rVV10 gives monoclinic Hf1 S4 Sn1 [C2/c, No. 15] a formation energy per atom of -1.04 eV per atom. r2SCAN gives BaPdZn [P63/mmc] a formation energy per atom of -0.55 eV per atom. r2SCAN gives hexagonal C3 In1 Zr4 [P6₃/mmc, No. 194] a formation energy per atom of -0.94 eV per atom. r2SCAN predicts that orthorhombic magnesium orthostannate [Pbam, No. 55] has a formation energy per atom of -2.52 eV per atom. LDA gives orthorhombic ordered Mg₀.₂Hg₀.₄Zn₀.₄Te [Imm2, No. 44] a formation energy per atom of -0.37 eV per atom. rVV10 predicts that Hf3S2Se3Te [Cm] has a formation energy per atom of -1.14 eV per atom. r2SCAN predicts that tetragonal Pd4 Ru1 Sc5 [P4/mmm, No. 123] has a formation energy per atom of -0.88 eV per atom. HSE06 gives trigonal C3 Nb1 Ti1 W1 [P3m1, No. 156] (remark: doubtful: it includes the strain energy of another functional's geometry) a formation energy per atom of -0.53 eV per atom. r²SCAN+rVV10 predicts that orthorhombic S4 Tm3 [Cmmm, No. 65] has a formation energy per atom of -2.40 eV per atom. r2SCAN gives rhombohedral Lu3 O1 [R3̄c, No. 167] a formation energy per atom of -1.51 eV per atom. HSE06 predicts that orthorhombic Ge1 La1 Pd3 [Imma, No. 74] has a formation energy per atom of -0.90 eV per atom. r²SCAN+rVV10 predicts that rhombohedral Cr1 In1 Te2 [R3̄m, No. 166] has a formation energy per atom of -0.37 eV per atom.